Al6Sb5As [Pm] was studied in PET-MAD-S 1.6 (machine-learned potential), where its conventional cell volume (Z = 1) equals 340.5 Å³. Within DFT-r2SCAN, tetragonal Ta₂Mn₃Ni [#123] is found to have a unit cell volume (6 atoms) of 88.38 Å³. Within PET-OMat-S (machine-learned potential), tetragonal Ag₃Cu₄ [#139] is found to have a unit cell volume (Z = 2) of 201.4 Å³. zircon-type lutetium orthovanadate [#141] was studied in DFT-r2SCAN, where its unit cell volume equals 306.0 Å³ and its number of formula units Z equals 4. Within PET-OMat-S (machine-learned potential), orthorhombic MnCrF₄ [#65] is found to have a volume of the unit cell of 162.8 Å³ and a number of formula units Z of 2. Within MACE-MPA-0 (machine-learned potential), monoclinic Sc₂AsTe [#12] is found to have a unit-cell volume (Z = 2) of 184.4 Å³ and a volume per atom of 23.05 Å³. hexagonal UPtGa [#189] was studied in PET-OMat-S (machine-learned potential), where its unit cell volume equals 176.0 Å³ and its number of atoms in the cell equals 9. hexagonal K₂HfH₆ [#189] was studied in TM, where its volume of the unit cell equals 108.9 Å³, its number of formula units Z equals 1 and its volume per atom equals 12.10 Å³. ThCr2Si2-type LaPd₂As₂ was studied in B3LYP, where its unit cell volume (10 atoms) equals 206.0 Å³ and its volume per atom equals 20.60 Å³. rhombohedral InSiP [#160] was studied in DFT-PBEsol, where its unit-cell volume (hexagonal axes) equals 421.1 Å³, its number of formula units Z equals 6 and its volume per atom equals 23.39 Å³. cubic Al₄As₃Bi [#215] was studied in DFT-r2SCAN, where its unit cell volume (Z = 1) equals 199.4 Å³ and its volume per atom equals 24.93 Å³. monoclinic Nb₂V₄N₃ [#5] was studied in N12, where its volume of the unit cell equals 201.1 Å³ and its number of atoms in the cell equals 18. Within DFT-r2SCAN, orthorhombic ScMgPd₂Al₄ [#38] is found to have a unit-cell volume (Z = 2) of 275.2 Å³. orthorhombic In₂GaAlN₄ [#42] was studied in DFT-PBE, where its cell volume equals 860.6 Å³ and its number of formula units Z equals 8. tetragonal TlGe₂Sb [#122] was studied in DFT (LDA), where its unit cell volume (16 atoms) equals 462.3 Å³. Within DFT-PBEsol, Cd3SSe2 [P-3m1] is found to have a volume of the unit cell of 129.1 Å³ and a number of atoms in the cell of 6.